r2SCAN run on ScTi₂Cu₄ (101) surface [No. 139], terminated by half a layer of Sc over Cu finished: scalar surface stress ½ Tr f (positive if tensile) = 1.6 N/m
WC run on La2PtNi3 [R-3m] finished: average volume per atom = 17 Å³/atom
r2SCAN+rVV10 run on C₂₈H₂₈Br₂Cd₂N₄O₁₀ [No. 2] finished: single-crystal elastic constant C24 = 2.8 GPa, single-crystal elastic constant C25 = -2.6 GPa, single-crystal elastic constant C26 = 13.9 GPa, single-crystal elastic constant C34 = 2.2 GPa, single-crystal elastic constant C35 = -2.8 GPa, single-crystal elastic constant C36 = 1.8 GPa
r2SCAN run on PtCu₂Zn₅ [No. 139] finished: single-crystal elastic constant C11 = 194 GPa, single-crystal elastic constant C12 = 92.7 GPa, single-crystal elastic constant C13 = 139 GPa, single-crystal elastic constant C33 = 146 GPa, single-crystal elastic constant C44 = 86.2 GPa, single-crystal elastic constant C66 = 48.3 GPa
r2SCAN run on MgTaVCoIr₂Sb₃ [No. 8] finished: average volume per atom = 19 Å³/atom
r2SCAN with HSE06 band edges run on MgP2 [P43212], P vacancy, site 8b at 0.02 0.02 0.63, in the growth that favours it most finished: defect formation enthalpy with the Fermi energy at midgap = 2.16 eV
r2SCAN run on LiNO3 [R-3c] finished: me* = 4.30 mₑ
r2SCAN+U run on CuFe₂Ti₃(PO₄)₆ [No. 1] finished: magnetic moment = 0.2 μB/atom
PBEsol run on ordered AlAs₀.₅P₀.₅ [No. 160] finished: bulk elastic modulus = 79 GPa
r2SCAN + SOC run on BaAgAuSe₂ [No. 67], conduction-band electrons (remark: The undoped crystal's own electrons and holes change the coefficient by 10 μV/K or more up to 10¹⁸ per cm³ at 900 K, and the second set's often at heavier doping and lower temperature too. Those values hang on the gap, and on giving electrons and holes the same relaxation time. r2SCAN usually makes a gap too narrow. HSE06 gives these bands a gap of 1.26 eV) finished: Seebeck coefficient S at T = 900 K and doping concentration 1e+18 cm⁻³ = -546 uV/K, Seebeck coefficient S at T = 900 K and doping concentration 1e+19 cm⁻³ = -472 uV/K, Seebeck coefficient S at T = 900 K and doping concentration 1e+20 cm⁻³ = -281 uV/K, Seebeck coefficient S at T = 900 K and doping concentration 1e+21 cm⁻³ = -116 uV/K
r2SCAN run on AmSiBO5 [P31] finished: magnetization = 0.79 T
r2SCAN+rVV10 run on C8H24FeGe4N2S10 [I-4] finished: rigidity modulus = 9.7 GPa, Young's modulus = 25.0 GPa, lateral contraction ratio ν = 0.28, calculated density = 2.18 g cm⁻³, bulk modulus −V(∂P/∂V) = 19.0 GPa, A^U = 0.60
r2SCAN run on Ba₃Pd₂ScO₉ [No. 164] finished: magnetization = 0.058 T, spin polarization at EF = -90 %
r2SCAN+rVV10 run on AuAsO2 [C2], at 600 K finished: frequency below which phonons contribute 50% of κL = 38 cm^-1, frequency below which phonons contribute 90% of κL = 229 cm^-1
HSE06+D3(BJ) run on C₉H₇P₃ [No. 2] finished: calculated band gap = 1.8 eV
Meep, on r2SCAN run on CoAl6Si2 [P-62m] finished: 193 nm extinction ratio as a wire-grid polarizer = 9.6 dB, transmittance of the wire-grid polariser at a wavelength of 193 nm = 29 %
a symmetry test for polarity (on r2SCAN+U's structure) run on Y₅V₂O₁₂ [No. 2] finished: intrinsic ferroelectric switching field Esw = 0 MV/cm
r2SCAN run on ZrTi₂Ir₃ [No. 123] finished: interband part of Im ε(ω) at a photon energy of 0.5 eV = 61, interband part of Im ε(ω) at a photon energy of 0.75 eV = 49, interband part of Im ε(ω) at a photon energy of 1 eV = 41, interband part of Im ε(ω) at a photon energy of 1.25 eV = 27, interband part of Im ε(ω) at a photon energy of 1.5 eV = 25, interband part of Im ε(ω) at a photon energy of 2 eV = 35
rMGGAC run on RbCsS [P4/nmm] (remark: doubtful) finished: reciprocal of the direction-averaged inverse hole effective mass = 2.625 mₑ
r2SCAN run on BaZnOSe [No. 186] finished: E_form = -2.0 eV atom⁻¹
r2SCAN run on manganese thiochromite [No. 12], temperature: 600 K finished: lattice heat conductivity = 2.8 W/mK, κ_lat without phonon-isotope scattering = 2.8 W/mK, lattice thermal conductivity κL for 100 nm grains = 2.3 W/mK, phononic thermal diffusivity = 1.2 mm²/s, isochoric volumetric heat capacity = 2.31 MJ/(m³ K), heat-capacity-weighted anharmonic linewidth (% of frequency) = 3.5
r2SCAN run on ZnScCrS4 [Imma] finished: number of electrons in occupied 3d states per Zn atom = 10, DOS-weighted average of E − E_VBM over occupied Zn 3d states = -6.49 eV, number of electrons in occupied 3d states per Sc atom = 1.6, number of electrons in occupied 3d states per Cr atom = 4.6, DOS-weighted average of E − E_VBM over occupied Cr 3d states = -2.03 eV, number of electrons in occupied 3p states per S atom = 4.9
r2SCAN+rVV10 run on Ir(111)–ZrS₂ monolayer interface (remark: the sheet didn't stay whole) finished: work of adhesion W_adh for rigid separation = 2.029 J/m^2, vertical distance between the monolayer and the surface = 2.22 Å, work function Φ of the contact = 5.628 eV, vacuum level shift on adding the 2D layer = -0.454 eV
r2SCAN+rVV10 run on AgBIF₄ [No. 12] finished: number of electrons in occupied 2p states per F atom = 5.6, DOS-weighted average of E − E_VBM over occupied F 2p states = -4.74 eV